Calculated properties

Q: What does DFT-r2SCAN give for tetragonal Zn2AuBaP [I4mm, tetragonal]?
A: The Re(ε) at 633 nm is 12 and the imaginary part of the dielectric function at 633 nm is 16.

Q: What does DFT-r2SCAN give for orthorhombic Rh4Sr2Sb3 [Cmce, orthorhombic]?
A: The Re(ε) at 633 nm is -0.74 and the imaginary part of the dielectric function at 633 nm is 15.

Q: What does DFT-r2SCAN give for tetragonal SnIr2Mg [P4/mmm, tetragonal]?
A: The Re(ε) at 633 nm is 1.1 and the imaginary part of the dielectric function at 633 nm is 17.

Q: What does DFT-r2SCAN give for orthorhombic Zn2PdSr2 [Amm2, orthorhombic]?
A: The Re(ε) at 633 nm is -9.6 and the imaginary part of the dielectric function at 633 nm is 9.6.